| Compound | Space group | Method | Electronic density of states at the Fermi level N(EF) [per eV per atom] |
|---|---|---|---|
| RuRhPt6 | C2/m | r2SCAN | 1.31 |
| YNi2In2 | P4/nmm, tetragonal | r2SCAN | 0.69 |
| CaNiCuGa2 | I-4m2, tetragonal | r2SCAN | 0.51 |
| Y2CoP | Amm2, orthorhombic | r2SCAN | 0.50 |
| FeNi3Pt2 | Fmmm, orthorhombic | r2SCAN | 0.96 |
| Y2Cr2Ge2C | C2/m, monoclinic | r2SCAN | 0.30 |
| Sr2YPt4In3 | P-4m2, tetragonal | r2SCAN | 0.51 |
| MnRu3Si2 | P4/mmm | r2SCAN | 0.43 |
| Mg8Pt2Cu | C2/m, monoclinic | r2SCAN | 0.35 |
| Ti2Pd9Bi | P4/mmm, tetragonal | r2SCAN | 0.42 |
| Mg8Sn2Si | C2/m, monoclinic | r2SCAN | 0.29 |
| La8IrGe2 | C2/m, monoclinic | r2SCAN | 0.80 |
| Cr5Fe | Cmmm, orthorhombic | r2SCAN | 0.18 |
| Sc3Zn2Ga4 | C2/m, monoclinic | r2SCAN | 0.47 |
| ZrRhPt | P63/mmc, hexagonal | r2SCAN | 0.56 |
| Tm2Ru3Ge5 | Ibam, orthorhombic | r2SCAN | 0.14 |
| Hf3Zr2In | Cmmm, orthorhombic | r2SCAN | 1.05 |
| YbSnF6 | R-3, rhombohedral | r2SCAN | 0.47 |
| Co2Pd9Pt | P4/mmm, tetragonal | r2SCAN | 0.99 |
| Ca2Mg5Pt3 | Cmc21, orthorhombic | r2SCAN | 0.42 |
| Sc4SnAsTe2 | P2/m, monoclinic | r2SCAN | 0.34 |
| La3Pd2Sn2 | Pbcm, orthorhombic | r2SCAN | 0.47 |
| VFeRh14 | P4/mmm, tetragonal | r2SCAN | 1.09 |
| ScPdAu6 | C2/m, monoclinic | r2SCAN | 0.37 |
| CaNi2Cu3 | P6/mmm, hexagonal | r2SCAN | 0.45 |
| Mg3CoPd2In3 | P-62m, hexagonal | r2SCAN | 0.33 |
| Sr2CuZn3Sn4 | P-4m2, tetragonal | r2SCAN | 0.29 |
| HfTi4Ni | P4/mmm, tetragonal | r2SCAN | 1.05 |
| Ag3Zn4F12 | Im-3 | r2SCAN | 0.77 |
| HoNiGa2 | Cmcm, orthorhombic | r2SCAN | 0.36 |
| Zr2MnIr3Si4 | P-4m2, tetragonal | r2SCAN | 0.36 |
| Y3Pt4Al4 | Immm, orthorhombic | r2SCAN | 0.59 |